Simulation summary

We ran DFT (HSE06) on orthorhombic FeF$_{3}$ (iron(III) fluoride) (Cmcm, No. 63) (start: HSE06) and found that its HSE06 band gap before the G0W0 quasiparticle correction is 1.99 eV.